Simulation summary

HSE gives B₃LiN₆Sr₄ [Im-3m] a calculated minimum direct band gap of 4.16 eV.